Computed values

When CaO2 in C2/c, no. 15 is calculated with DFT (r2SCAN), the ΔH_f is -2.16 eV per atom. Measurements on CaO2 (I4/mmm) find a formation enthalpy of -157.5 kcal/mol.
We ran DFT (PBEsol) on Na2K3RbAs2 in P3m1, no. 156 (uniaxial [11-20] strain of -3%, laterally clamped) and found that its lowest zone-centre optic mode frequency (negative when imaginary) is 49.95 cm^-1.
We ran DFT (r2SCAN) on MgAg2SiS4 in I-42m, no. 121 (remark: signs depend on the cell's orientation) and found that its optical-phonon contribution to the Pockels tensor element r41 is 1.23 pm/V and its optical-phonon contribution to the Pockels tensor element r63 is 0.35 pm/V.
We ran r²SCAN with HSE06 band edges on the Al/BeTe(110) interface (remark: this method failed a lab check: a barrier's change between two contacts on one III–V crystal; this method failed a lab check: a barrier's change between two nitrides or other such compounds on Si or Ge) and found that its n-type SBH is 1.22 eV and its p-type SBH is 1.19 eV.
When Ba2ThS4 in Pbam is calculated with r²SCAN+rVV10, the distance to the convex hull is 14 meV atom⁻¹, the E_coh is 5.72 eV per atom, the mass density is 4.96 g/cc and the heat of formation with spin-orbit effects included is -2.420 eV per atom.
We ran r²SCAN+rVV10 on GeSiSe3 (201) in C2/m, no. 12 and found that its surface ionization potential (semilocal DFT) is 5.68 eV and its surface electron affinity E_ea calculated with a semilocal XC functional is 4.68 eV.
When electrons in β-GaS in P63/mmc is calculated with HSE06 with spin–orbit coupling, the 300 K Seebeck coefficient when doped to 1e+18 carriers per cubic centimeter is -544 μV/K, the 300 K Seebeck coefficient when doped to 1e+19 carriers per cubic centimeter is -347 μV/K, the 300 K Seebeck coefficient when doped to 1e+20 carriers per cubic centimeter is -161 μV/K and the 300 K Seebeck coefficient when doped to 1e+21 carriers per cubic centimeter is -42 μV/K.
We ran DFT (r2SCAN) on SnBa4S5 in I4, no. 79 and found that its powder d_eff is 5.15 pm/V, its maximum second-order NLO coefficient d for co-polarized fundamental and SH waves is 6.61 pm/V and its Miller's delta is 0.065 pm/V.
When ordered InP0.5As0.5 in P21/m, no. 11 is calculated with DFT (LDA), the v_t (polycrystal) is 2.387 km s⁻¹ and the Debye temperature derived from elastic moduli is 267.1 K.
When P63/mmc ScTe(10-11) on P42/mnm MoO2(100) is calculated with r²SCAN+rVV10, the work of separation is 2.72 J/m^2, the shortest film–substrate distance is 1.93 Å and the V_CPD is -2.76 eV.
When HfSe3 in P21/m, no. 11 (uniaxial [010] strain of +1.5%, laterally clamped) is calculated with rVV10, the lowest zone-centre optic mode frequency (negative when imaginary) is 40.60 cm^-1.
When CuYBaTe2Se in Cmcm, no. 63 is calculated with r²SCAN+rVV10, the largest phonon frequency in the Brillouin zone is 214 cm^-1, the highest LO phonon frequency at Γ is 214 cm^-1, the mean vibrational frequency is 111 cm^-1, the T_D derived from the average phonon frequency is 212 K, the largest frequency gap in the phonon band structure is 0 cm^-1 and the zero-point energy (ZPE) is 20.6 meV atom⁻¹.
When V2O5 in P21/c is calculated with r²SCAN+rVV10, the distance to the convex hull is 63 meV atom⁻¹, the E_coh is 5.89 eV per atom and the mass density is 3.08 g/cc. Experimentally, V2O5 (Pmmn) has a cohesive energy of 5.56 eV per atom. Experimentally, V2O5 (orthorhombic, Pmmn) has a density of 3.35 g/cm³ (theoretical density).
When the complex formed by a boron substitutional on carbon and a fluorine interstitial in 4H-SiC is calculated with hybrid DFT (HSE06), the pairing energy for (B_{C}–F_{i})^2+ formed from B_{C}^+ + F_{i}^+ (isolated defects minus complex) is 2.18 eV, the pairing energy for (B_{C}–F_{i})^+ formed from B_{C}^0 + F_{i}^+ (isolated defects minus complex) is 1.91 eV, the pairing energy for (B_{C}–F_{i})^0 formed from B_{C}^- + F_{i}^+ (isolated defects minus complex) is 1.99 eV and the pairing energy for (B_{C}–F_{i})^2- formed from B_{C}^- + F_{i}^- (isolated defects minus complex) is -0.51 eV.
We ran rMS-RPBEl on In8AuCu3 in Pm-3m, no. 221 and found that its cell volume per atom is 21.7 Å^3/atom.
When SnInY4N2 in P-6m2, no. 187 is calculated with DFT (r2SCAN), the unscreened Drude plasma frequency ħω_p is 3.76 eV, the lowest of the three principal unscreened plasma energies is 1.16 eV, the lowest bulk plasmon energy is 12.60 eV, the opaque-surface solar absorptance α_sol is 46 %, the visible light transmittance of a 10 nm film is 37 % and the width of the hyperbolic region is 0.00 eV.
We ran r²SCAN+rVV10 on LaBa2GeS5 in Cmc21, no. 36 and found that its Ba 5p orbital occupancy per atom is 6.0, its occupied Ba 5p band centre relative to E_F is -13.38 eV, its La 5d orbital occupancy per atom is 1.8, its La 4f orbital occupancy per atom is 0.2, its occupied La 4f band centre relative to E_F is -2.47 eV and its Ge 4s orbital occupancy per atom is 1.5.
We ran DFT (r2SCAN) on NH4ZrSnF7 in Pmna, no. 53 and found that its size of the Zr NMR quadrupolar coupling C_Q is 16.2 MHz, its highest NQR transition frequency for Zr is 4.52 MHz, its zz component of the Sn electric-field-gradient tensor in its principal axis system is -20.7 ×10²¹ V/m² and its η_Q(Sn) is 0.19.
We ran DFT (r2SCAN) on AuLaGe3 in I4mm, no. 107 and found that its imaginary part of the dielectric constant due to interband transitions at 3 eV is 16 and its imaginary part of the dielectric constant due to interband transitions at 5 eV is 6.1.
When ScNa2F5 in Cmcm, no. 63 is calculated with DFT (r2SCAN), the r2SCAN band gap before spin-orbit correction is 7.36 eV.
When Zn3Ni4Zr in Pmma, no. 51 is calculated with DFT (r2SCAN), the optical absorption per unit volume of a small spherical particle in water between 400 and 700 nm is 14 μm²/μm³ and the optical absorption per unit volume of a small spherical particle in water between 700 and 1350 nm is 4.9 μm²/μm³.
When orthorhombic Y3Ge4(001) on rhombohedral GeSb2Te4(0001) is calculated with r²SCAN+rVV10, the shortest film–substrate distance is 2.81 Å.
We ran DFT (r2SCAN) on Sc4As3Te in Cmmm, no. 65 and found that its mean on-site interatomic force constant (IFC) for Sc is 105 N/m, its mean on-site interatomic force constant (IFC) for As is 131 N/m and its mean on-site interatomic force constant (IFC) for Te is 134 N/m.
When Ca on Zr's site in ZrO2 in P42/nmc (in the growth that favours it most) is calculated with r²SCAN with HSE06 band edges (remark: further charges may be stable), the ΔH_f (E_F = E_VBM + E_g/2) is 0.33 eV.
We ran DFT (r2SCAN) on In2RhEu in Cmcm, no. 63 and found that its ΔH_f is -0.66 eV per atom.
We ran DFT (r2SCAN) on YSiBO5 in P31, no. 144 and found that its elastic stiffness C11 is 280 GPa, its elastic stiffness C12 is 107 GPa, its elastic stiffness C13 is 116 GPa, its elastic stiffness C33 is 296 GPa, its elastic stiffness C44 is 82.9 GPa and its elastic stiffness C14 is -1.4 GPa.
When cubic YHO in F-43m, no. 216 is calculated with DFT (r2SCAN), the VB1–VB2 splitting is 2.21 eV.
We ran r²SCAN with HSE06 band edges on a lanthanum substitutional on mercury in AlHg2AgS4 in I-42m, no. 121 and found that its transition level ε(0/+) measured from the VBM is 1.56 eV and its transition level ε(0/+) measured down from the CBM is 0.01 eV.
We ran r²SCAN+rVV10 on C8H8CuN6O4 in P21/c, no. 14 and found that its distance to the convex hull is 421 meV atom⁻¹, its E_coh is 4.71 eV per atom and its mass density is 1.98 g/cc.
When PtPO5H in P-1, no. 2 is calculated with DFT (r2SCAN), the cohesive energy with SOC is 4.59 eV per atom.
We ran DFT (r2SCAN) on NiTa2B3 in Fmmm, no. 69 and found that its g(E_F) is 0.15 per eV per atom.
We ran DFT (r2SCAN) on AlP in P42/mnm, no. 136 and found that its electron effective mass in the ab plane is 0.42 m_0 and its effective electron mass in the c direction is 0.35 m_0.